La2PdSn [Amm2] | r2SCAN | CIELAB lightness L* 74 | CIE 1976 a* coordinate 2 | yellowness (b*) 5 | CIE 1976 a,b chroma 5
Cu2NiMg8 [C2/m, no. 12] | r2SCAN | CIELAB lightness L* 91 | CIE 1976 a* coordinate 0.00 | yellowness (b*) 1 | CIE 1976 a,b chroma 1
Ga3YCa [Cmcm, no. 63] | r2SCAN | CIELAB lightness L* 74 | CIE 1976 a* coordinate 1 | yellowness (b*) 9 | CIE 1976 a,b chroma 9
Nb2TaTi2B6 [Cmmm, no. 65] | r2SCAN | CIELAB lightness L* 75 | CIE 1976 a* coordinate 1 | yellowness (b*) 3 | CIE 1976 a,b chroma 3